Simulation summary

According to DFT-r2SCAN, a random alloy of Sc0.733Ca0.267S (Fm-3m) has a volume per atom of 18.9 Å^3/atom.